{"compound": "FeMnGdSi2", "space_group": "No. 119", "method": "r2SCAN", "energy above hull [meV/atom]": 1, "cohesive energy [eV/atom]": 4.83, "states at Fermi level [per eV per atom]": 0.21, "unenhanced Sommerfeld coefficient [mJ/(mol K²)]": 2.45, "density [g/cm³]": 6.66}